Mg(H$_{2}$SO$_{4}$)$_{2}$(HSO$_{4}$)$_{2}$(001) slab (#14), O-terminated, with H (out of HO$_{2}$), 2 O (out of HO$_{2}$), H (out of HO), O, a half layer of S, O (out of HO), O, H (out of HO$_{2}$), 2 O (out of HO$_{2}$) and Mg beneath
functional: r²SCAN+rVV10
filled surface-state position with respect to the VB maximum: 1.85 eV
mean tensile surface stress (τ$_{11}$ + τ$_{22}$)/2: 0.2 N/m

CrWF$_{6}$(01$\bar{1}$2) slab (#148), F-terminated, with 2 F beneath
functional: r²SCAN+U
filled surface-state position with respect to the VB maximum: 0.52 eV
offset of the empty surface band minimum below the bulk CBM: 0.45 eV
mean tensile surface stress (τ$_{11}$ + τ$_{22}$)/2: -0.4 N/m

ZnP4O11 (P-1), (01-1) surface, ending in O (out of 3 O) over 2 O (out of 3 O) and O
functional: r²SCAN
filled surface-state position with respect to the VB maximum: 0.92 eV
offset of the empty surface band minimum below the bulk CBM: 1.46 eV
mean tensile surface stress (τ$_{11}$ + τ$_{22}$)/2: 0.3 N/m

pseudobrookite-type Ga$_{2}$TiO$_{5}$(100) slab, Ga$_{2}$TiO$_{5}$-terminated, with Ga$_{2}$TiO$_{5}$ beneath
functional: r²SCAN
filled surface-state position with respect to the VB maximum: 0.25 eV
mean tensile surface stress (τ$_{11}$ + τ$_{22}$)/2: 2.8 N/m

Ba$_{2}$GeSe$_{4}$(001) slab (#11), Ba-terminated, with Se beneath
functional: r²SCAN+rVV10
filled surface-state position with respect to the VB maximum: 0.15 eV
mean tensile surface stress (τ$_{11}$ + τ$_{22}$)/2: 0.3 N/m

Y$_{3}$NbO$_{7}$(102) slab (#2), O-terminated, with O and O beneath
functional: r²SCAN
filled surface-state position with respect to the VB maximum: 0.33 eV
offset of the empty surface band minimum below the bulk CBM: 0.17 eV
mean tensile surface stress (τ$_{11}$ + τ$_{22}$)/2: 2.5 N/m

Sc2TiO5 (Cmc21), (110) surface, ending in 2 O over O
functional: r²SCAN
filled surface-state position with respect to the VB maximum: 0.32 eV
mean tensile surface stress (τ$_{11}$ + τ$_{22}$)/2: 1.5 N/m

SrV(AsO$_{4}$)$_{2}$(101) slab (#12), O-terminated, with O and 2 O beneath
functional: r²SCAN+U
filled surface-state position with respect to the VB maximum: 0.11 eV
mean tensile surface stress (τ$_{11}$ + τ$_{22}$)/2: 2.0 N/m

LiHSO4 (P21/c), (010) surface, ending in LiO over O
functional: r²SCAN+rVV10
filled surface-state position with respect to the VB maximum: 0.21 eV
offset of the empty surface band minimum below the bulk CBM: 0.15 eV
mean tensile surface stress (τ$_{11}$ + τ$_{22}$)/2: 0.4 N/m

Gd2HfO5 (Cmcm), (110) surface, ending in 3 O over Hf
functional: r²SCAN
filled surface-state position with respect to the VB maximum: 0.24 eV
mean tensile surface stress (τ$_{11}$ + τ$_{22}$)/2: 1.1 N/m

Zn$_{2}$HfO$_{4}$(201) slab (#12), terminated by a half layer of O, with a half layer of Hf, a half layer of O and Zn beneath
functional: r²SCAN
filled surface-state position with respect to the VB maximum: 0.99 eV
offset of the empty surface band minimum below the bulk CBM: 0.36 eV
mean tensile surface stress (τ$_{11}$ + τ$_{22}$)/2: 0.5 N/m

cubic Bi$_{2}$Sn$_{2}$O$_{7}$(100) slab, terminated by a half layer of Bi$_{2}$Sn$_{2}$, with O beneath
functional: r²SCAN
filled surface-state position with respect to the VB maximum: 0.21 eV
offset of the empty surface band minimum below the bulk CBM: 0.33 eV
mean tensile surface stress (τ$_{11}$ + τ$_{22}$)/2: -2.7 N/m